| Compound | Symmetry | Case | Theory | Result |
|---|---|---|---|---|
| C3H4CuN3S | P21/c | - | r2SCAN+rVV10 | rms displacement of Cu along the a axis at 298 K 0.133 Å; square root of the b-axis mean-square displacement of Cu at 298 K 0.136 Å; root-mean-square displacement of copper along the c axis at 298 K 0.119 Å; rms displacement of C along the a axis at 298 K 0.122 Å; square root of the b-axis mean-square displacement of C at 298 K 0.131 Å; root-mean-square displacement of carbon along the c axis at 298 K 0.116 Å |
| SnCo2Y2GeC | No. 8 | - | DFT-r2SCAN | bulk modulus B0 106 GPa |
| Sr2GeS4 | No. 40 | - | r2SCAN+rVV10 | C44 21.0 GPa; C55 19.7 GPa; C66 22.0 GPa |
| TaNaO3 | No. 167 | - | r2SCANh | clamped-ion dielectric permittivity ε(∞) 4.46; min. optical phonon freq. (Γ point) -74 cm⁻¹; highest Γ-point phonon frequency including LO–TO splitting 971 cm⁻¹ |
| Al4FeSc2Si2 | No. 139 | - | DFT-r2SCAN | zz component of the Al electric-field-gradient tensor in its principal axis system 3.40 ×10²¹ V/m²; (Vxx − Vyy)/Vzz at the Al site 0.87; absolute value of the nuclear quadrupole coupling constant of aluminum 12.1 MHz; highest Al NQR frequency 3.26 MHz; zz component of the Si electric-field-gradient tensor in its principal axis system -0.11 ×10²¹ V/m²; (Vxx − Vyy)/Vzz at the Si site 0.24 |
| YScInN3 | P4/nmm | (100) surface, 6.6 Å film | DFT-r2SCAN | average distance from each atom to its closest neighbor 2.180 Å; distance between the top and bottom atomic planes of the slab 5.000 Å; shortest interatomic distance d_min 2.098 Å |
| Hf2SrS4 | No. 63 | - | DFT-r2SCAN | resistivity–mean free path product along the worst axis 106 ×10⁻¹⁶ Ω m² |
| Hf4TiRh5 | P4/mmm | - | DFT-r2SCAN | density of states at the Fermi energy 0.88 per eV per atom |
| GaZnLiCs3Sb3 | No. 174 | - | HSE06+D3 | magnetic moment 0.00 μB per atom |
| Na5LiMn2C2O14P2 | No. 6 | - | r2SCAN+U | electron effective mass mn* (density of states) 0.58 m_0; conduction band effective density of states Nc at room temperature 1.1e+19 cm^-3; energy offset of the next same-spin conduction band 0.93 eV; m*_DOS,h 18 m_0; effective density of states in the valence band at room temperature 2e+21 cm^-3; E(VB) − E(VB−1) in the spin channel of the valence-band maximum 0.04 eV |
| Mg3La4Sc | - | (110) film, about 11 Å thick, with Y for the outermost La | DFT-HSE06 | calculated bandgap energy 0.00 eV |
| PtLaGeSi2 | No. 107 | - | DFT-r2SCAN | average atomic basin volume of lanthanum from Bader analysis 21.1 Å3; average atomic basin volume of platinum from Bader analysis 24.6 Å3; average atomic basin volume of germanium from Bader analysis 19.3 Å3; average atomic basin volume of silicon from Bader analysis 15.2 Å3 |
| RuCaF6 | No. 148 | - | DFT-r2SCAN | cv at 298 K 0.654 J g⁻¹ K⁻¹ |
| Al4SiO8 | No. 12 | electrons | HSE06 with spin–orbit coupling | peak relaxation-time-normalized power factor at room temperature 2.7 ×10¹⁰ W/(m K² s); peak relaxation-time-normalized power factor at 600 K 7.4 ×10¹⁰ W/(m K² s); peak relaxation-time-normalized power factor at 900 K 13 ×10¹⁰ W/(m K² s) |
| γ-MoCuO4 | No. 2 | - | r2SCAN+U | formation enthalpy -1.54 eV atom⁻¹ |
| Ca6N2Se3 | No. 167 | - | DFT-HSE06 | calculated minimum direct band gap 2.67 eV; calculated Eg^SOC 2.66 eV |